First-principles data

compound, symmetry, case, theory, remark, result
(In2O3)0.449(MgO)0.232(ZnO)0.203(SnO2)0.116 glass, -, -, r2SCAN+rVV10, a learned potential made the glass, density ρ 6.272 g/cm³; Young modulus 107.706 GPa; mean cationic coordination number ⟨CN⟩ 5.331; average bond length 2.117 Å; ΔE_form -1.896 eV/atom
YHfCoAs2, P63mc, "neutral As on the Hf site (As(Hf)), 30-atom cell, chemical potentials of the pure elements", PET-OMat-S+D3(BJ) (machine-learned potential), -, defect formation enthalpy ΔH_f 2.98 eV
tetragonal MnSiO3 garnet, -, -, r2SCAN+U, -, effective density of states at the valence band edge at room temperature 6.2e+20 per cm³; E(VB) − E(VB−1) in the spin channel of the valence-band maximum 0.00 eV; magnitude of the VBM offset between spin channels 0.65 eV
wurtzite GaN, -, Cd dopant on a Ga site complexed with a Zn dopant on a Ga site (Cd(Ga)–Zn(Ga)), HSE06, -, E_b for Fermi level at the valence band maximum (positive = bound) 0.30 eV; E_b for Fermi level in the middle of the gap (positive = bound) -0.50 eV; E_b for Fermi level at the conduction band minimum (positive = bound) -0.50 eV; E_b for neutral pair from neutral constituents (positive = bound) 0.30 eV
C18H20N2O6S2, C2, -, r2SCAN+rVV10, -, H–O nearest-neighbor distance 0.98 Å; C–H nearest-neighbor distance 1.09 Å; C–O nearest-neighbor distance 1.23 Å; C–N nearest-neighbor distance 1.35 Å; C–S nearest-neighbor distance 1.91 Å
KScO2, R-3m, -, r2SCAN, -, 1D u_rms(K) at 298 K 0.095 Å; 1D u_rms(Sc) at 298 K 0.065 Å; 1D u_rms(O) at 298 K 0.074 Å
Li2Ag3PuO6, C2/m, at T = 300 K, r2SCAN, -, κ_lat 5.7 W/(m K); isotopically pure lattice thermal conductivity 5.7 W/(m K); lattice thermal conductivity including grain-boundary scattering (100 nm grains) 3.7 W/(m K); phononic thermal diffusivity 2.1 mm²/s; heat capacity at constant volume (C_v) 2.65 MJ/(m³ K); specific-heat-weighted anharmonic phonon linewidth in percent of frequency 4.4
TlAg2ScF6, R-3, -, r2SCAN, -, convex hull distance ΔE_hull 38 meV per atom; E_coh 4.25 eV/atom; density ρ 5.70 g/cm³; DFT+SOC formation energy -2.517 eV/atom
Cs3ErS3, C2/m, -, "a model fitted to full electron-phonon transport (PBEsol, on bands fitted to HSE06's)", -, "highest direction-averaged hole power factor (PF), modeled by a fit to full matrix elements 1.0 μW/(cm K²)"
Ag4PdF7, P1, -, r2SCAN, -, CBM effective mass 4.10 m_e
Sr(OH)Cl·4H2O, P-1, hole transport, r2SCAN with spin–orbit coupling, "The holes are so heavy that they may hop rather than move in bands, which the calculation assumes", "Seebeck coefficient (1e+18 cm⁻³ doping, 600 K) 826 μV K⁻¹; Seebeck coefficient (1e+19 cm⁻³ doping, 600 K) 628 μV K⁻¹; Seebeck coefficient (1e+20 cm⁻³ doping, 600 K) 429 μV K⁻¹; Seebeck coefficient (1e+21 cm⁻³ doping, 600 K) 231 μV K⁻¹"
Pd3Sn2S2, I213, "Bi dopant on a Sn site (Bi(Sn)), site fraction 1/8", r2SCAN, doubtful: the cell may not be fully relaxed, substitution energy E_sub 0.15 eV